First-principles data

Calculations on Ga4Al3N7 (#160) with PET-MAD-S 1.6 (machine-learned potential) yield a cell volume V (hexagonal axes) of 461.1 Å³ and a number of atoms in the cell of 42. Calculations on cristobalite-type BPO4 (#82) with MACE-MPA-0 (machine-learned potential) yield a cell volume V of 132.9 Å³, a number of atoms in the cell of 12 and a volume per atom of 11.07 Å³. Calculations on CsCd4As3 (#166) with PET-OMAD-S (machine-learned potential) yield a cell volume V (hexagonal axes, Z = 3) of 656.7 Å³. Calculations on Y7Ge (#194) with DFT-r2SCAN yield a cell volume V of 513.3 Å³ and a number of atoms in the cell of 16. Calculations on ZnGaSnSb3 (#44) with DFT-PBEsol yield a cell volume V of 363.5 Å³ and a number of formula units Z of 2. With DFT-PBEsol, we obtain for BaSnO2 (#99) a cell volume V of 71.64 Å³ and a number of atoms in the cell of 4. Calculations on SrZn2Ag (#123) with SevenNet-l3i5 (machine-learned potential) yield a cell volume V of 89.73 Å³ and a number of formula units Z of 1. With optB88-vdW, we obtain for CaZnSi (#194) a cell volume V (Z = 2) of 126.4 Å³. Calculations on CsKHf2Te4 (Pm) with DFT-r2SCAN yield a cell volume V of 263.4 Å³, a number of formula units Z of 1 and a volume per atom of 32.92 Å³. With DFT-r2SCAN, we obtain for IrRh2Ni2Al5 (#160) a cell volume V (hexagonal axes, Z = 3) of 382.8 Å³. Calculations on ZrAuPdAl (#216) with DFT-PBEsol yield a cell volume V of 271.7 Å³ and a number of formula units Z of 4. Calculations on monoclinic CoGe with MACE-MPA-0 (machine-learned potential) yield a cell volume V of 211.6 Å³, a number of atoms in the cell of 16 and a volume per atom of 13.22 Å³. With DFT-r2SCAN, we obtain for MoAl5 (#150) a cell volume V (60 atoms) of 908.9 Å³. With AM05, we obtain for BaCu2Ga (R-3m) a cell volume V (hexagonal axes, 12 atoms) of 263.9 Å³ and a volume per atom of 21.99 Å³. With DFT-PBEsol, we obtain for FeRu2 (#139) a cell volume V (Z = 2) of 75.10 Å³. Calculations on RbAgF2 (#166) with DFT (LDA) yield a cell volume V (hexagonal axes, Z = 3) of 264.9 Å³ and a volume per atom of 22.08 Å³.